| formula | space group | functional | result |
|---|---|---|---|
| intermetallic ScRh4CuGa2 | P4/mmm | r2SCAN | E_above_hull 0.0 meV/atom; cohesive energy 5.17 eV/atom; DOS at EF 0.37 per eV per atom; bare Sommerfeld coefficient 6.88 mJ/(mol K²); D_calc 9.86 g/cc |
| indium bismuth telluride (In3BiTe) | P2_1/m | r2SCAN+rVV10 | E_above_hull 81 meV/atom; cohesive energy 2.71 eV/atom; DOS at EF 0.02 per eV per atom; bare Sommerfeld coefficient 0.30 mJ/(mol K²); D_calc 7.10 g/cc; ΔHf (incl. SOC) -0.106 eV/atom |
| intermetallic Hg2InBi5 | Cm | r2SCAN+rVV10 | E_above_hull 106 meV/atom; cohesive energy 2.01 eV/atom; DOS at EF 0.37 per eV per atom; bare Sommerfeld coefficient 7.04 mJ/(mol K²); D_calc 10.77 g/cc; ΔHf (incl. SOC) 0.084 eV/atom |
| lanthanum bismuth telluride (La5BiTe4) | I4/mmm | r2SCAN+rVV10 | E_above_hull 3 meV/atom; cohesive energy 5.11 eV/atom; DOS at EF 0.61 per eV per atom; bare Sommerfeld coefficient 14.5 mJ/(mol K²); D_calc 6.86 g/cc; ΔHf (incl. SOC) -1.733 eV/atom |
| intermetallic V4MoMn5 | P4/mmm | r2SCAN | E_above_hull 52 meV/atom; cohesive energy 4.18 eV/atom; DOS at EF 0.71 per eV per atom; bare Sommerfeld coefficient 16.7 mJ/(mol K²); D_calc 7.14 g/cc |
| intermetallic Y6RuIr5 | Immm | r2SCAN | E_above_hull 10 meV/atom; cohesive energy 6.34 eV/atom; DOS at EF 0.30 per eV per atom; bare Sommerfeld coefficient 8.6 mJ/(mol K²); D_calc 11.13 g/cc; ΔHf (incl. SOC) -0.765 eV/atom |
| barium copper plutonium selenide (BaCuPuSe4) | P2_1/m | r2SCAN+rVV10 | E_above_hull 24 meV/atom; cohesive energy 4.45 eV/atom; DOS at EF 0.35 per eV per atom; bare Sommerfeld coefficient 5.74 mJ/(mol K²); D_calc 7.15 g/cc; ΔHf (incl. SOC) -1.466 eV/atom |
| Sc6Co5Ir | Cmmm | r2SCAN | E_above_hull 4 meV/atom; cohesive energy 5.02 eV/atom; DOS at EF 0.27 per eV per atom; bare Sommerfeld coefficient 7.6 mJ/(mol K²); D_calc 6.66 g/cc; ΔHf (incl. SOC) -0.445 eV/atom |